Calculated properties

VPt2/ZnSe(110) contact / DFT-r2SCAN / interface energy: 1.49 J/m²
AuZn/Si(111) contact / DFT-r2SCAN / interface energy: 0.61 J/m²
Pt2Ge/ZnO(0001) contact / DFT-r2SCAN / interface energy: 1.02 J/m²
VSi2/Si(111) contact, with Bi segregated at the interface / DFT-r2SCAN / interface energy: 2.04 J/m²
ScPd3 on GaN(000-1) / DFT-r2SCAN / interface energy: 0.95 J/m²
CoSn2/ZnO(0001) contact / DFT-r2SCAN / interface energy: 0.80 J/m²
YSb on AlN(0001) / DFT-r2SCAN / interface energy: 1.40 J/m²
ScAs/AlGaAs2(001) contact / DFT-r2SCAN / interface energy: 0.91 J/m²
TiAl3/β-Ga2O3(-201) contact / DFT-r2SCAN / interface energy: -2.59 J/m²
IrSn/AlGaN2(0001) contact / DFT-r2SCAN / interface energy: 1.56 J/m²
ScPt3/InAlAs2(001) contact / DFT-r2SCAN / interface energy: 0.72 J/m²
Mo3Si/diamond(110) contact / DFT-r2SCAN / interface energy: 4.20 J/m²